Sr3US6 (R-3c), at 300 K by r2SCAN+rVV10 => lattice thermal conductivity within one 100 nm grain (a) 1.4 W/(m K), lattice thermal conductivity within one 100 nm grain (b) 1.4 W/(m K), lattice thermal conductivity within one 100 nm grain (c) 1.0 W/(m K)
MgCoGe (P4/nmm), (100) surface, 13.4 Å thick by HISS (remark: doubtful: it includes the strain energy of another functional's geometry) => surface energy 1.73 J/m²
Ac2OsO6 (P21/c) by r2SCAN => formation energy -2.63 eV per atom
lanthanum stannate (Fd-3m), valence-band holes by r2SCAN+SOC => highest power factor over relaxation time (300 K) 18 ×10¹⁰ W/(m K² s), highest power factor over relaxation time (600 K) 33 ×10¹⁰ W/(m K² s), highest power factor over relaxation time (900 K) 38 ×10¹⁰ W/(m K² s)
Ca2TaMoO6 (C2/m) by r2SCAN+U => largest spin moment within a sphere 1.68 μB
Mg3WRh4 (I4/mmm) by r2SCAN => computed band gap 0.00 eV
LaNbNi10 (Pmmm) by r2SCAN => nearest neighbours (Ni–Ni) 2.30 Å, nearest neighbours (Nb–Ni) 2.59 Å, nearest neighbours (La–Ni) 2.85 Å
monoclinic SrGa4O7(100) with a hexagonal Hf(0001) overlayer by r2SCAN+rVV10 (remark: this method failed a lab check: work of separation) => work of separation 3.58 J/m²
TlBa2LaSe4 (P2/m) by r2SCAN+rVV10 shifted to the HSE06 gap => refractive index at 589 nm (at 31° from a) 2.65, refractive index at 589 nm (along b) 2.69, refractive index at 589 nm (at 12° from c) 2.79
Li4Mn3Fe3Sb2O16 (P1) by r2SCAN+U shifted to the HSE06 gap => computed onset above band gap 0.08 eV, onset of direct absorption at 10 per μm 4.25 eV, direct absorption at 589 nm 0.00 per μm, efficiency of an ideal solar cell 0.5 μm thick by direct absorption 12.3 %
MnCrV4O12 (P1) by PBEsol+U (remark: signs depend on the cell's orientation) => piezoelectric strain coefficient (d11) 2.2 pC/N, piezoelectric strain coefficient (d12) 3.3 pC/N, piezoelectric strain coefficient (d13) -4.9 pC/N, piezoelectric strain coefficient (d14) -1.4 pC/N, piezoelectric strain coefficient (d15) 8.5 pC/N, piezoelectric strain coefficient (d16) -14.8 pC/N
Zn3SnO (Pm-3m) by PBEsol => lowest optical phonon at the zone centre (negative if imaginary) -133.7 cm⁻¹
Rb2MgVF6 (Fm-3m) by r2SCAN+U => mean electron effective mass 0.48 electron masses
Rb2PbTe2 (Ibam), +1.5% biaxial strain in the (001) plane, other dimensions held by AM05 => computed smallest direct gap 1.593 eV
BaAg2Ge2 (I4/mmm) by r2SCAN => computed band gap 0.00 eV
crednerite CuMnO2 by r2SCAN+U and HSE06 => strongest infrared line 509 cm-1, strongest infrared line's intensity 1215 km/mol, total infrared intensity 2040 km/mol, highest polar longitudinal frequency 737 cm-1
ZrAuZn3 (P21/m) by r2SCAN => states at the Fermi level 0.32 per eV per atom
AgFeZr2F11 (C2/m), Lu substituting for Zr, 1 in 4 by PBEsol+DMFT => largest lasting moment of a d shell in the paramagnet 3.889 μB, largest instantaneous moment of a d shell 3.903 μB
Ga0.8125Al0.1875N–Al0.8125In0.1875N heterointerface on GaN(10−10) by HSE06+SOC => electron barrier from the first layer into the second 0.0409 eV, computed first layer's gap 3.50 eV, computed second layer's gap 3.59 eV
Na2Ag2ThS4 (C2/m) by r2SCAN => electron density of states mass 0.38 m_e, effective density of conduction states at 300 K 5.8e+18 per cm³, distance to the next conduction band 0.23 eV, hole mass 1.2 m_e, hole density of states mass 2.0 m_e, effective density of valence states at 300 K 7.2e+19 per cm³
Np2O4F (R-3m) by r2SCAN => magnetisation 0.62 T, spin polarisation at Fermi level 100 %
K2Ce2S5 (Cmce) by r2SCAN+rVV10 => gap slope with pressure -0.5 meV/GPa, computed gap slope with log volume 0.02 eV, computed least direct gap slope with log volume -0.01 eV, hydrostatic bulk modulus 45.5 GPa
SrSb2Sc2O7 (R32) by r2SCAN => density 3.997 g/cm³, mean distance to the nearest neighbour 2.001 Å, lattice constant a 5.669 Å, lattice constant c 23.87 Å, mean distance from the Sb site to its 3 nearest neighbours 1.964 Å
LaPdAuSn (P63mc) by r2SCAN => mean Bader charge (La) 1.64 e, mean Bader charge (Pd) -0.75 e, mean Bader charge (Au) -1.00 e, mean Bader charge (Sn) 0.11 e
Rb2CoH5 (P4/mmm) by r2SCAN => energy above hull 65 meV/atom, cohesive energy 2.41 eV/atom, density 3.02 g/cm³
Tl2Sn2Si2O7 (P-3m1) by r2SCAN => mean Bader charge (Tl) 0.79 e, mean Bader charge (Sn) 1.37 e, mean Bader charge (Si) 3.32 e, mean Bader charge (O) -1.57 e
BaRh2Ge4S6 (Pbca) by r2SCAN => bulk modulus 80 GPa
SbXe2F9 (Cc) by r2SCAN+SOC => valence spin splitting 35 meV, conduction spin splitting 7 meV, conduction spin splitting coefficient α 0.09 eV Å
thenardite (Na2SO4) (Fddd) by PBE+D3 => static dielectric constant 5.5 [measured: static permittivity 7.9 (298 K)]
NaCuIn2Se4 (I-4) by HSE06 => computed band gap 1.35 eV
Sr2(O2)F2 (C2/m) by HSE06 => computed least direct gap 5.34 eV, computed band gap with spin-orbit coupling 5.04 eV
C16H10AgClN2O4 (Pc), (10-2) surface, H-terminated, with H and C beneath and, on the other side, terminated by 2 O, with AgHCl beneath by r2SCAN+rVV10 => mean surface energy 0.23 J/m², mean tensile surface stress averaged over directions 0.1 N/m